Compound  Symmetry  Theory  Resistivity scaling figure of merit ρ<sub>0</sub> × λ [10⁻¹⁶ Ω m²]  Resistivity times electron mean free path along the axis where the product is smallest [10⁻¹⁶ Ω m²]  ρ × λ (worst-case axis) [10⁻¹⁶ Ω m²]  Majority-minus-minority spin polarisation of the current [%]
Y4Ir3Ge  Pmm2  r2SCAN  27.4  16.5  77.2  0.00